Computed values

Sr2Rh4NiSb3 (space group P-4m2) / DFT-PBEsol / magnetic moment: 0.59 μB/formula unit